* Y3NiPt2Pb3 (P-62m): r²SCAN interband part of Im ε(ω) at a photon energy of 3 eV 20, interband part of Im ε(ω) at a photon energy of 5 eV 8.2
* tetragonal PrBi2O4Br (P4/mmm, no. 123), conduction-band electrons: r2SCAN with spin–orbit coupling thermoelectric power (TEP) at 600 K with doping of 1e+18 per cubic centimetre -442 μV/K, thermoelectric power (TEP) at 600 K with doping of 1e+19 per cubic centimetre -250 μV/K, thermoelectric power (TEP) at 600 K with doping of 1e+20 per cubic centimetre -93 μV/K
* film of orthorhombic Ba2ZnSb2(010) on tetragonal ZnP2(001): r2SCAN+rVV10 with HSE06 band edges valence band offset of the film with respect to the substrate 0.58 eV, conduction band offset of the film with respect to the substrate -0.92 eV
* rhombohedral Ba3AgSbO6 (R-3c, no. 167): r²SCAN highest infrared-active longitudinal optical mode frequency 590 1/cm
* Zr3RuZn2 (P-3m1): r²SCAN Vzz at the Ru nucleus 1.40 ×10²¹ V/m², (Vxx − Vyy)/Vzz at the Ru site 0.00, Ru NQCC (absolute value) 15.6 MHz, position of the highest-frequency peak in the ruthenium NQR spectrum 4.68 MHz, Vzz at the Zn nucleus 0.06 ×10²¹ V/m², (Vxx − Vyy)/Vzz at the Zn site 0.00
* monoclinic Ba2SrAl2P4 (C2/m, no. 12): r2SCAN+rVV10 first-neighbor distance r(Al–P) 2.31 Å, first-neighbor distance r(Sr–P) 3.00 Å, first-neighbor distance r(Ba–P) 3.21 Å
* tetragonal CuHg2AlS4 (I-42m, no. 121): GGA-PBEsol elastic constant C33 94.77 GPa, elastic constant C44 29.91 GPa, Poisson's ratio (Hill) 0.360, speed of sound (longitudinal, polycrystalline) 4.138 km/s, S-wave velocity of the polycrystalline material 1.935 km/s, Debye temperature (elastic) 233.6 K
* monoclinic La6Ni2Ir (P2_1/c, no. 14): r²SCAN Vzz at the Ni nucleus -6.75 ×10²¹ V/m², (Vxx − Vyy)/Vzz at the Ni site 0.38, Ni NQCC (absolute value) 26.4 MHz, position of the highest-frequency peak in the nickel NQR spectrum 13.5 MHz
* tetragonal MgPb4SSe4 (I4/m, no. 87), -0.5% biaxial strain in the (001) plane: SG4 me* 0.19 m₀
* orthorhombic BaP10 (Cmc2_1, no. 36), P-site Se (Se_P), site 4a at 0 0.19 0.58, in the growth that favours it most: r2SCAN with HSE06 band edges ΔHf (EF = E_VBM + Eg/2) 0.83 eV
* CaP2N4 (Cc), electrons: r2SCAN with spin–orbit coupling thermoelectric power (TEP) at room temperature with doping of 1e+18 per cubic centimetre -529 μV/K, thermoelectric power (TEP) at room temperature with doping of 1e+19 per cubic centimetre -334 μV/K, thermoelectric power (TEP) at room temperature with doping of 1e+20 per cubic centimetre -166 μV/K, thermoelectric power (TEP) at room temperature with doping of 1e+21 per cubic centimetre -93 μV/K
* orthorhombic TiV2O4 (Cmmm, no. 65), temperature: 300: r2SCAN+U four-phonon contribution to the total scattering rate of heat-carrying phonons at room temperature (BTE, r2SCAN+U) 12.6 %, thermal-conductivity-weighted median phonon mean free path Λ50 at room temperature (Boltzmann transport, r2SCAN with Hubbard U) 20.7 nm